{"compound": "Sr2CaNbO6", "space_group": "C2/m", "method": "r2SCAN", "convex hull distance ΔE_hull [meV/atom]": 109, "energy of cohesion [eV atom⁻¹]": 5.87, "density of states at the Fermi level [per eV per atom]": 0.60, "band value of the electronic specific heat coefficient [mJ/(mol K²)]": 14.2, "density [g cm⁻³]": 4.66}
{"compound": "zirconium aluminum phosphide (Zr6Al2P)", "space_group": "P-62m", "method": "r2SCAN", "convex hull distance ΔE_hull [meV/atom]": 15, "energy of cohesion [eV atom⁻¹]": 5.64, "density of states at the Fermi level [per eV per atom]": 0.77, "band value of the electronic specific heat coefficient [mJ/(mol K²)]": 16.38, "density [g cm⁻³]": 5.70}
{"compound": "Sr2Ir4SbAs3", "space_group": "P-4m2", "method": "r2SCAN", "convex hull distance ΔE_hull [meV/atom]": 108, "energy of cohesion [eV atom⁻¹]": 4.91, "density of states at the Fermi level [per eV per atom]": 0.42, "band value of the electronic specific heat coefficient [mJ/(mol K²)]": 10.0, "density [g cm⁻³]": 10.98, "DFT+SOC formation energy [eV atom⁻¹]": -0.575}
{"compound": "Sc-Ir-Cu compound Sc2IrCu", "space_group": "P4/mmm", "method": "r2SCAN", "convex hull distance ΔE_hull [meV/atom]": 22, "energy of cohesion [eV atom⁻¹]": 5.49, "density of states at the Fermi level [per eV per atom]": 0.54, "band value of the electronic specific heat coefficient [mJ/(mol K²)]": 5.12, "density [g cm⁻³]": 8.58, "DFT+SOC formation energy [eV atom⁻¹]": -0.710}
{"compound": "scandium hafnium selenide (ScHf4Se8)", "space_group": "R-3m", "method": "r2SCAN", "convex hull distance ΔE_hull [meV/atom]": 0.0, "energy of cohesion [eV atom⁻¹]": 5.41, "density of states at the Fermi level [per eV per atom]": 0.34, "band value of the electronic specific heat coefficient [mJ/(mol K²)]": 10.5, "density [g cm⁻³]": 7.51, "DFT+SOC formation energy [eV atom⁻¹]": -1.580}
{"compound": "FeCoRh4", "space_group": "P4/mmm", "method": "r2SCAN", "convex hull distance ΔE_hull [meV/atom]": 74, "energy of cohesion [eV atom⁻¹]": 5.21, "density of states at the Fermi level [per eV per atom]": 1.13, "band value of the electronic specific heat coefficient [mJ/(mol K²)]": 15.96, "density [g cm⁻³]": 11.08}
{"compound": "Ta2Nb5", "space_group": "R-3m", "method": "r2SCAN", "convex hull distance ΔE_hull [meV/atom]": 4, "energy of cohesion [eV atom⁻¹]": 6.87, "density of states at the Fermi level [per eV per atom]": 1.35, "band value of the electronic specific heat coefficient [mJ/(mol K²)]": 22.33, "density [g cm⁻³]": 10.88, "DFT+SOC formation energy [eV atom⁻¹]": -0.002}
{"compound": "Pt-Ag-In compound Pt9AgIn2", "space_group": "P4/mmm", "method": "r2SCAN", "convex hull distance ΔE_hull [meV/atom]": 31, "energy of cohesion [eV atom⁻¹]": 5.17, "density of states at the Fermi level [per eV per atom]": 1.00, "band value of the electronic specific heat coefficient [mJ/(mol K²)]": 28.4, "density [g cm⁻³]": 18.09, "DFT+SOC formation energy [eV atom⁻¹]": -0.245}
{"compound": "scandium gold germanide (Sc2AuGe)", "space_group": "P2_1/m", "method": "r2SCAN", "convex hull distance ΔE_hull [meV/atom]": 41, "energy of cohesion [eV atom⁻¹]": 4.70, "density of states at the Fermi level [per eV per atom]": 0.68, "band value of the electronic specific heat coefficient [mJ/(mol K²)]": 6.40, "density [g cm⁻³]": 7.48, "DFT+SOC formation energy [eV atom⁻¹]": -0.888}
{"compound": "Sc-Sn compound Sc3Sn7", "space_group": "Cmmm", "method": "r2SCAN", "convex hull distance ΔE_hull [meV/atom]": 77, "energy of cohesion [eV atom⁻¹]": 3.84, "density of states at the Fermi level [per eV per atom]": 0.37, "band value of the electronic specific heat coefficient [mJ/(mol K²)]": 8.8, "density [g cm⁻³]": 6.70, "DFT+SOC formation energy [eV atom⁻¹]": -0.348}
{"compound": "ZrTaCo2", "space_group": "Amm2", "method": "r2SCAN", "convex hull distance ΔE_hull [meV/atom]": 101, "energy of cohesion [eV atom⁻¹]": 5.94, "density of states at the Fermi level [per eV per atom]": 0.73, "band value of the electronic specific heat coefficient [mJ/(mol K²)]": 6.84, "density [g cm⁻³]": 10.72, "DFT+SOC formation energy [eV atom⁻¹]": -0.167}
{"compound": "Ca-Mg-Ga compound Ca3Mg2Ga", "space_group": "Cmmm", "method": "r2SCAN", "convex hull distance ΔE_hull [meV/atom]": 49, "energy of cohesion [eV atom⁻¹]": 2.30, "density of states at the Fermi level [per eV per atom]": 0.61, "band value of the electronic specific heat coefficient [mJ/(mol K²)]": 8.64, "density [g cm⁻³]": 2.32}